Calculations on scandium beryllium silicide (Sc2BeSi3) (space group P6/mmm) with r2SCAN+rVV10 yield a volume of 15.6 Å³ per atom. With HSE06, we obtain for lanthanum magnesium hydride (LaMgH5) (space group Cmcm) a calculated least direct gap of 2.68 eV and a calculated band gap with spin-orbit coupling of 2.43 eV. Calculations on tin vanadium oxide (SnVO4) (space group I4_1md) with HSE06 yield a sizes of the largest moments within atomic spheres (V) of 0.83 μB. With LDA, we obtain for RbHg2AlTe4 (space group I222) a formation energy of -0.42 eV per atom. Calculations on Ge(100) covered by ScP with r2SCAN yield an interface energy of 0.99 J/m². With r2SCAN, we obtain for La2Ni7P4 (space group Pmn21) a mean Bader basin volume (La) of 20.2 Å³, a mean Bader basin volume (Ni) of 11.8 Å³ and a mean Bader basin volume (P) of 16.1 Å³. Calculations on intermetallic V6FeRh (space group Cmmm) with r2SCAN with spin–orbit coupling yield a spin magnetisation of 0.10 T. Calculations on Tl2K2Te2S (space group C2/m) with r2SCAN+rVV10 yield an electrons per atom (filled shells, K 3p) of 6.0, a band centre from the Fermi level (filled shells, K 3p) of -14.39 eV, an electrons per atom (filled shells, Tl 6s) of 1.6, a band centre from the Fermi level (filled shells, Tl 6s) of -5.65 eV, an electrons per atom (filled shells, Tl 6p) of 1.4 and an electrons per atom (filled shells, Te 5s) of 1.8. Calculations on barium gold plutonium sulfide (BaAuPuS3) (space group Cmcm) with r2SCAN yield an effective density of valence states at 300 K of 2.2e+19 per cm³, a distance to the next valence band of its spin of 0.23 eV and a distance to the valence top of the other spin of 1.26 eV. Calculations on NiMgSi2O6 (space group C2/c) (calculated at 300 K) with r2SCAN+U yield a median free path (heat carriers) of 57 nm, a median speed (heat carriers) of 4.5 km/s and a median lifetime (heat carriers) of 9.8 ps. Calculations on Sc2(SeO4)3 (space group P21/c) with r2SCAN yield an energy above hull of 0.0 meV/atom, a cohesive energy of 4.58 eV/atom and a density of 3.36 g/cm³. Experimentally, it has a density of 3.37 g/cm³ (monoclinic, X-ray density). With HSE06, we obtain for strontium actinium vanadium oxide (Sr3AcV2O8) (space group C2) a calculated band gap of 1.63 eV. With r2SCAN, we obtain for the (110) surface plane of A15 IrCr3 (terminated by half a layer of Cr, with Cr and Ir beneath) a work function of 4.04 eV. Calculations on Pm-3m LaAlO3(110) on F-43m InSb(110) with r2SCAN+rVV10 with HSE06 band edges yield a valence offset (film less substrate) of -3.17 eV and a conduction offset (film less substrate) of 1.61 eV. Calculations on La3PS6 (space group Cmc2_1) with r2SCAN+rVV10 yield an electron mass (along a) of 2.1 m_e, an electron mass (along c) of 2.3 m_e and an electron mass (along b) of 4.0 m_e. Calculations on chalcopyrite BeGeAs2 with TASK yield a calculated excess of the least direct gap over the band gap in TASK of 0.51 eV. With r2SCAN+rVV10 shifted to the HSE06 gap, we obtain for Bi2SbS4I (space group C2/m) a calculated onset above band gap of 0.46 eV, an onset of direct absorption at 10 per μm of 1.69 eV, a direct absorption at 589 nm of 21 per μm and an efficiency of an ideal solar cell 0.5 μm thick by direct absorption of 16.5 %. Calculations on potassium manganese bromide (K2MnBr5) (space group I4mm) with r2SCAN+U+rVV10 yield a Curie temperature of 139 K, a mean field temperature of 179 K, a Curie Weiss temperature of 179 K, a magnon bandwidth of 45 meV, a spin wave stiffness of 190 meV Å² and an exchange stiffness of 1.2 pJ/m. With r2SCAN, we obtain for intermetallic YSc2Rh (space group Pnma) a resistivity times mean free path along worst axis of 31.6 ×10⁻¹⁶ Ω m² and a spin polarisation of current of -5 %. With r2SCAN, we obtain for Ba3CaSn2 (space group Ibam) a rms displacement at 298 K (Sn, a) of 0.136 Å, a rms displacement at 298 K (Sn, b) of 0.120 Å and a rms displacement at 298 K (Sn, c) of 0.130 Å. With r2SCAN+SOC, we obtain for the point defect Li(Zn) in intermetallic Sr4Zn (space group I4/mmm) (1 in every 5 substituted) a density of states within about 0.4 eV of the Fermi level of 1.063 states/eV per atom. Calculations on Sc2Pd9Sb (space group P4/mmm) with r2SCAN yield a permittivity at 633 nm (ε1) of 8.4 and a permittivity at 633 nm (ε2) of 28. With r2SCAN+DMFT at 600 K with a fixed double counting, we obtain for Co2Ge (space group Pnma) a resistivity's change with a tenth of the assumed scattering rate of 55 %. Calculations on the point defect La(Ag)⁰ (4-fold site) in intermetallic La2Ag3Zn4In (space group P-4m2) (30-atom supercell) with PBEsol yield a density of states within about 0.4 eV of the Fermi level of 0.661 states/eV per atom.